## I2SnSr3 (space group Immm)
AFQMC on cohesion (against r2SCAN) results
AFQMC correction to E_coh: -0.01 eV/atom

## MgPd2PtO6 (space group Cmmm)
HSE06 + SOC results
intrinsic carrier concentration ni at room temperature: 2.8e+16 per cm³
intrinsic carrier concentration ni at T = 600 K: 4.5e+18 per cm³
intrinsic carrier concentration ni at T = 900 K: 3.6e+19 per cm³

## GeSc2Se (space group P4/nmm)
r2SCAN results
K0: 79 GPa

## Hf2S6Te (space group C2/m), interstitial hydrogen
r2SCAN+rVV10 with HSE06 band edges results
ZPL for capture of a valence-band hole (initial charge state -1): 0.95 eV
lattice relaxation energy for hole capture by the -1 charge state: 0.78 eV
mean energy of the phonons coupled to hole capture by a centre of charge -1: 23 meV
lower bound to the Huang-Rhys S factor for hole capture at a centre in charge state -1: 33.5
classical barrier ΔEb for non-radiative hole capture in the -1 charge state: 0.01 eV

## S2ScY (space group R-3m)
r2SCAN+rVV10, from the elastic constants results
longitudinal sound velocity vl (polycrystalline average): 6.41 km/s
shear-wave speed in the polycrystal: 3.51 km/s
elastic Debye temperature: 416 K

## trechmannite (AgAsS2)
r2SCAN results
modulus of rigidity (G): 14 GPa
elastic modulus: 36 GPa

## Au5Pt (space group Cmmm)
r2SCAN results
mean net atomic charge of Pt from Bader analysis: -0.11 e
mean net atomic charge of Au from Bader analysis: 0.02 e

## Lu2SeSn (space group R-3m)
AM05 results
ΔHf: -1.1 eV/atom